formula  symmetry  theory  remark  result
orthorhombic InAl<sub>3</sub>PAs<sub>3</sub>  Pmm2, orthorhombic  PET-MAD-S 1.6 (machine-learned potential)  -  cell volume V (8 atoms) 188.4 Å³; volume per atom 23.55 Å³
InAl3As4  Pm  MACE-MPA-0 (machine-learned potential)  -  cell volume V (8 atoms) 198.7 Å³
tetragonal Sr<sub>2</sub>CoH<sub>5</sub> (strontium cobalt hydride)  I4mm, tetragonal  r2SCAN  -  cell volume V (16 atoms) 205.1 Å³; volume per atom 12.82 Å³
trigonal tricalcium diphosphide  P-3m1, trigonal  PBEsol  -  cell volume V 126.4 Å³; number of formula units Z 1; volume per atom 25.28 Å³
orthorhombic tetrafluorogermane  Fdd2, orthorhombic  r²SCAN+D3(BJ)  doubtful: it relaxed to a cell whose proportions differ from the given one's by over 8%  cell volume V 621.2 Å³; number of formula units Z 8
triclinic cupric sulfate  P-1, triclinic  r²SCAN+U  -  cell volume V (12 atoms) 149.0 Å³
cubic intermetallic ZrNiPdSn  F-43m, cubic  r2SCAN  -  cell volume V (16 atoms) 267.8 Å³; volume per atom 16.74 Å³
monoclinic CuPdF<sub>4</sub> (copper palladium fluoride)  P2<sub>1</sub>, monoclinic  r²SCANh  -  cell volume V (12 atoms) 150.0 Å³
CsFeO2  Cc  r²SCAN+U+rVV10  -  cell volume V (Z = 8) 582.4 Å³
Cu3InO3  C2/c  r2SCAN  -  cell volume V (Z = 12) 1086 Å³
paramelaconite (Cu<sub>4</sub>O<sub>3</sub>)  -  r2SCAN  -  cell volume V 331.2 Å³; number of formula units Z 4
Ni2VTe2Se  P21/m  r²SCAN+rVV10  -  cell volume V 255.8 Å³; number of formula units Z 2